| Formula | Space group | Case | Method | Remark | Result |
|---|---|---|---|---|---|
| Ba4Hf3O10 | I4/mmm | Nb(Hf) center, 2a site at (0, 0, 0) | r²SCAN with HSE06 band edges | - | 0–0 transition energy for hole capture starting from charge state 0 4.00 eV; lattice reorganization energy λ (h⁺ capture, initial q = 0) 0.91 eV; mean phonon energy ħω for hole capture at q = 0 81 meV; lower-bound Huang-Rhys factor for capture of a hole by the defect with charge 0 11.2; PL peak position for radiative hole capture by the 0 charge state 3.09 eV |
| InAsS4 | I-4 | hole-type charge carriers | r²SCAN with spin–orbit coupling | - | thermoelectric power at 900 K and a carrier density of 1e+18 cm⁻³ 807 μV/K; thermoelectric power at 900 K and a carrier density of 1e+19 cm⁻³ 609 μV/K; thermoelectric power at 900 K and a carrier density of 1e+20 cm⁻³ 412 μV/K; thermoelectric power at 900 K and a carrier density of 1e+21 cm⁻³ 223 μV/K |
| ordered AgBr0.5I0.5 | - | free-standing 2D crystal, 2L, θ = 180°, I-over-hollow registry | PET-MAD-S 1.6+D3(BJ) (machine-learned potential) | - | adhesion energy between the two layers 0.237 J m⁻² |
| β-Si3N4 | P63/m | O(i)-C(Si) associate | HSE | C_Si–O_i(+2) can rearrange into a lower defect; C_Si–O_i(0) can rearrange into a lower defect; C_Si–O_i can rearrange into a lower defect; the host may rearrange around C_Si–O_i(+2) | (+2/0) charge transition level above the VBM 0.08 eV; (+2/0) charge transition level below the CBM 5.69 eV |
| AuTaS2 | P-6m2 | - | r²SCAN | - | threshold photon energy ħω_ib for interband absorption 0.86 eV; solar-weighted absorptance of an optically thick sample 60 %; daylight transmittance of a 10 nm film 30 %; spectral extent of optical hyperbolicity 0.00 eV; average interband ε₂ between 800 and 2500 nm 3.6 |
| Sr8CaP6 | R-3 | - | r²SCAN with spin–orbit coupling | The undoped crystal's own electrons and holes change the coefficient by 10 μV/K or more up to 10¹⁸ per cm³ at 900 K, and the second set's often at heavier doping and lower temperature too. Those values hang on the gap, and on giving electrons and holes the same relaxation time. r2SCAN usually makes a gap too narrow. HSE06 gives these bands a gap of 1.23 eV | intrinsic thermopower at 600 K -85 μV/K; intrinsic thermopower at 900 K -98 μV/K |
| glassy lanthanum-silicon-oxygen (18.2 at.% La, 18.2 at.% Si and 63.6 at.% O) | - | V(O) center, ⟨…⟩ over sites | HSE | this method failed its lab check; a learned potential made the glass | (-1/-2) charge transition level above the VBM 5.57 eV; (-1/-2) charge transition level below the CBM 0.26 eV; (+2/0) charge transition level above the VBM 3.74 eV; (+2/0) charge transition level below the CBM 2.09 eV; (0/-2) charge transition level above the VBM 5.42 eV; (0/-2) charge transition level below the CBM 0.41 eV |
| Ba2Au5Ga4 | Fmmm | - | r²SCAN | - | real part ε1 of the complex permittivity for 633 nm light -7.2; imaginary dielectric function ε2(633 nm) 16 |